intermetallic Ti3Co2Ag3 (P-62m) | PET-OMat-S (machine-learned potential) | unit cell volume 122.2 Å³ | number of formula units Z 1
silver gold mercury oxide (AgAuHgO4) (P-1) | GGA-PBEsol | conventional cell volume (14 atoms) 180.9 Å³
intermetallic LaPtAuGa2 (P4/nmm) | MS-PBEl | cell volume (Z = 2) 199.7 Å³
Cs3ClBr2 (P-3m1) | r²SCAN | unit cell volume (6 atoms) 281.1 Å³